Calculated properties

compound & symmetry & case & method & result \\
\hline
Ba2AuP3 & Fmmm & - & r2SCAN+rVV10 & avg. Bader charge (Ba) 1.37 e; avg. Bader charge (Au) -0.56 e; avg. Bader charge (P) -0.73 e \\
Co21Ga2B6 & Fm-3m & double counting: fixed, bands: r2scan, kelvin: 300 & r2SCAN+DMFT at 300 K with a fixed double counting & magnetic-ion contribution to the states at the poorer edge of the DMFT gap (0 if there is no gap or a wide band sets it) 0.00 % \\
Rb2GaScO4 & P2/m & - & PBEsol & calculated lowest direct band-gap energy E_dir 3.007 eV \\
Sr2RhPdIn4 & Amm2 & - & r2SCAN & Rh 4d orbital occupancy per atom 8.6; Rh 4d-band center vs. EF (occupied states) -1.95 eV; Pd 4d orbital occupancy per atom 9.4; Pd 4d-band center vs. EF (occupied states) -3.16 eV; In 5s orbital occupancy per atom 1.2; In 5s-band center vs. EF (occupied states) -5.64 eV \\
MgCdSe2 & Pmc21 & - & HSE06 & calculated lowest direct bandgap 2.57 eV; calculated fundamental gap including spin–orbit effects 2.45 eV; calculated direct band gap with SOC 2.45 eV \\
ScAgSSe & R3m & - & LAK & calculated band-gap energy 1.68 eV \\
LiErSe2(10-14) surface & R-3m & LiErSe2-terminated, with LiErSe2 beneath & r2SCAN & Δz of surface Se (positive away from the slab center) 0.06 angstrom; Δz of surface Li (positive away from the slab center) -0.16 angstrom; Δz of surface Er (positive away from the slab center) -0.17 angstrom \\
La2CoIr4As3 & P-4m2 & - & r2SCAN & calculated band-gap energy 0.00 eV \\